{"compound": "GaInAg2O4", "space_group": "No. 149", "method": "WC", "relative energy vs. P-3m1 ordering [meV per atom]": -23.06}